First-principles data

Calculations on CdAl2SeTe3 in P1 with PET-OMat-S (machine-learned potential) yield a lowest optical phonon at the zone centre (negative if imaginary) of 50.55 cm⁻¹.
Calculations on ScTi2Zn2 in C2/m with r2SCAN meta-GGA yield a nearest neighbours (Ti–Zn) of 2.70 Å and a nearest neighbours (Sc–Zn) of 2.80 Å.
With r2SCAN meta-GGA, we obtain for SrAuIn5 in P4/mmm a permittivity at 633 nm (ε1) of -19 and a permittivity at 633 nm (ε2) of 21.
With DFT (PBEsol), we obtain for the (100) surface plane of ZrTi4Ir in C2/m (4.0 Å thick film) a work function of 3.78 eV.
With r2SCAN meta-GGA, we obtain for Y2Si3O3N4 melilite a formation energy of -2.34 eV per atom.
Calculations on Y3Pt2Sn3 in P-62m with r2SCAN meta-GGA yield a field gradient Vzz (Y) of 6.40 ×10²¹ V/m², a field gradient's asymmetry (Y) of 0.52, a field gradient Vzz (Sn) of -10.2 ×10²¹ V/m² and a field gradient's asymmetry (Sn) of 0.50.
Calculations on CaPtSi in P2_13 with r2SCAN meta-GGA yield a width of the hyperbolic range of photon energy of 0.00 eV, a chroma C* of 4, a lightness L* of 78, a redness a* of 3, a yellowness b* of 2 and a least plasma energy over polarisations of 2.86 eV.
With r2SCAN+rVV10, we obtain for BaAu2SnS4 in C2221 a mean Bader basin volume (Ba) of 27.1 Å³, a mean Bader basin volume (Au) of 25.1 Å³, a mean Bader basin volume (Sn) of 17.8 Å³ and a mean Bader basin volume (S) of 26.7 Å³.
With r2SCAN meta-GGA, we obtain for MgZn2-type UNi2 an interband ε2 (0.5 eV) of 92, an interband ε2 (0.75 eV) of 81, an interband ε2 (1 eV) of 69, an interband ε2 (1.25 eV) of 56, an interband ε2 (1.5 eV) of 45 and an interband ε2 (2 eV) of 34.
Calculations on InSn2Bi in I-42d with r2SCAN+rVV10 yield a wavelength (dip in reflectance) of 720 nm and a reflectance (dip in reflectance) of 41 %.
With DFT (PBEsol), we obtain for Al4NPAs2 in P-42m (+2% biaxial strain in the (001) plane) a density of states within about 0.2 eV of the Fermi level of 0.039 states/eV per atom, an energy relative to the unstrained cell of 6.082 meV/atom and a mean in-plane stress, positive in tension of 2.587 GPa.
With r2SCAN meta-GGA, we obtain for Ta3MnRu4 in Pmmm a mean Bader basin volume (Ta) of 13.1 Å³, a mean Bader basin volume (Mn) of 11.1 Å³ and a mean Bader basin volume (Ru) of 18.0 Å³.
Calculations on CuSc5Te8 in F-43m with r2SCAN+rVV10 yield an energy above hull of 70 meV/atom, a cohesive energy of 4.46 eV/atom, a density of 5.13 g/cm³ and a formation energy with spin-orbit coupling of -1.215 eV/atom.
With r2SCAN meta-GGA, we obtain for PtAl4Si in P4/mmm a bulk modulus of 112 GPa.
Calculations on Cs2GeSe4 in C2/m with r2SCAN+rVV10 yield a shear modulus of 7.9 GPa, a Young's modulus of 20.3 GPa, a Poisson ratio of 0.29, a density of 4.36 g/cm³, a hydrostatic bulk modulus of 16.3 GPa and a universal anisotropy index of 1.2. In the lab, Cs2GeSe4 (monoclinic) shows a density of 4.34 g/cm³ (single crystal, calculated from X-ray cell).
Calculations on BaDyCuTe3 in Cmcm with r2SCAN+rVV10 yield a mean on site force constant (Ba) of 56 N/m, a mean on site force constant (Dy) of 101 N/m, a mean on site force constant (Cu) of 44 N/m and a mean on site force constant (Te) of 91 N/m.
With r2SCAN+rVV10, we obtain for K3TlPa2Te6 in C2/m an electrons per atom (filled shells, Pa 5f) of 1.8, a band centre from the valence band top (filled shells, Pa 5f) of -0.67 eV, an electrons per atom (filled shells, Te 5s) of 1.7, a band centre from the valence band top (filled shells, Te 5s) of -10.66 eV, an electrons per atom (filled shells, Te 5p) of 4.6 and a band centre from the valence band top (filled shells, Te 5p) of -2.21 eV.
Calculations on La5CuBi3 in P6_3/mcm with r2SCAN+rVV10 yield a net magnetic moment of 0.28 μB per atom.
Calculations on Hf2Cr3Si in P63/mmc with r2SCAN meta-GGA yield a field gradient Vzz (Hf) of -8.63 ×10²¹ V/m², a field gradient's asymmetry (Hf) of 0.32, a quadrupole coupling size (Hf) of 703 MHz, a highest NQR line (Hf) of 149 MHz, a field gradient Vzz (Cr) of 4.68 ×10²¹ V/m² and a field gradient's asymmetry (Cr) of 0.69.
Calculations on La3NiSn7 in Amm2 with r2SCAN meta-GGA yield a states at the Fermi level of 0.41 per eV per atom.
With r2SCAN meta-GGA, we obtain for the (11-20) surface plane of Chevrel-phase lead molybdenum sulfide a surface energy of 0.50 J/m².
With r2SCAN+U, we obtain for a random alloy of Sr2Cr0.25Al0.75TaO6 in Fm-3m a mixing energy of 0.9 meV/atom, an interaction parameter of 0.046 eV per shared site, a density of 6.76 g/cm³ and a volume above Vegard's law of 0.0 %.
With r2SCAN meta-GGA, we obtain for Zr4BTe4 in C2/m a plasma frequency of 2.10 eV, a rms Fermi velocity of 3.86 ×10⁵ m/s, a resistivity times mean free path of 45.2 ×10⁻¹⁶ Ω m², a lowest plasma frequency of 0.85 eV, a highest plasma frequency of 3.40 eV and a resistivity times mean free path along best axis of 17.7 ×10⁻¹⁶ Ω m².
Calculations on Ti2NbGa in P4/mmm with r2SCAN meta-GGA yield a field gradient Vzz (Ti) of -2.71 ×10²¹ V/m², a field gradient's asymmetry (Ti) of 0.51, a quadrupole coupling size (Ti) of 16.2 MHz, a highest NQR line (Ti) of 3.37 MHz, a field gradient Vzz (Nb) of -4.27 ×10²¹ V/m² and a field gradient's asymmetry (Nb) of 0.00.